First-principles data

MgIr2In [P4/mmm] | DFT (r2SCAN) | cell volume V 63.02 Å³ | number of formula units Z 1
CoIn5 [I4/mcm] | DFT-PBEsol | unit cell volume 512.0 Å³ | number of formula units Z 4 | volume per atom 21.33 Å³
Au2AgIn [Pmm2] | rev-vdW-DF2 | volume of the unit cell (4 atoms) 74.49 Å³
Cu2ScAlSe4 [Fmm2] | DFT-PBEsol | unit cell volume 717.4 Å³ | number of atoms in the cell 32
MnTe [F-43m] | DFT (r2SCAN) | conventional cell volume 251.3 Å³ | number of formula units Z 4 | volume per atom 31.41 Å³
delafossite LaCuO2 | MACE-MPA-0 (machine-learned potential) | conventional cell volume (hexagonal axes, Z = 3) 221.1 Å³
orthorhombic YAlO3 | r2SCAN+D4 | cell volume (Z = 4) 202.2 Å³
Na4ZnAs2 [R-3m] | r2SCAN+rVV10 | unit-cell volume (hexagonal axes) 552.9 Å³ | number of formula units Z 3 | volume per atom 26.33 Å³
Cu4Hg2Si2Te5S3 [P1] | PET-MAD-S 1.6+D3(BJ) (machine-learned potential) | cell volume V 388.4 Å³ | number of formula units Z 1 | volume per atom 24.27 Å³
La2AuAg3 [Pmm2] | hybrid DFT (HSE06) | unit cell volume 150.3 Å³ | number of formula units Z 1 | volume per atom 25.05 Å³
AgGa4AlSe8 [P-42m] | DFT-PBEsol | unit cell volume (Z = 1) 338.6 Å³
Mn2FeZn [F-43m] | PET-OMat-S (machine-learned potential) | unit cell volume (16 atoms) 186.5 Å³
In4Ga3AlAs8 [P-4m2] | DFT-PBEsol | unit cell volume 406.0 Å³ | number of formula units Z 1
W3Mo [Fm-3m] | HISS | volume of the unit cell 250.2 Å³ | number of formula units Z 4
InGa2Al2P3Sb2 [Cm] | MACE-MPA-0 (machine-learned potential) | cell volume V 496.6 Å³ | number of formula units Z 2
Y2Ge2O7 [P2_1/c] | DFT (r2SCAN) | conventional cell volume (22 atoms) 306.5 Å³ | volume per atom 13.93 Å³
Ga5AlSb2As4 [P1] | MACE-MPA-0+D3(BJ) (machine-learned potential) | unit cell volume 295.1 Å³ | number of formula units Z 1 | volume per atom 24.59 Å³
Sr2TiO3F2 [P4/nmm] | DFT-PBEsol | cell volume (Z = 2) 220.5 Å³ | volume per atom 13.78 Å³
NaIn(TeO3)2 [Pbca] | RPBE | unit cell volume 1335 Å³ | number of atoms in the cell 80
Ba2H2O2ClBr [P3m1] | OFR2 | unit cell volume 175.5 Å³ | number of atoms in the cell 8 | volume per atom 21.94 Å³
PdTl4I2 [I4/mmm] | r2SCAN+rVV10 | cell volume V (Z = 2) 499.0 Å³ | volume per atom 35.64 Å³
Cu2CdSnS2Se2 [P1] | PET-MAD-S 1.6 (machine-learned potential) | unit cell volume (Z = 1) 182.6 Å³ | volume per atom 22.82 Å³
AuSbS2 [R3m] | vdW-DF | conventional cell volume (hexagonal axes, 12 atoms) 337.7 Å³
Sc2SbTe [Pmmn] | HSEsol | unit-cell volume (Z = 2) 199.6 Å³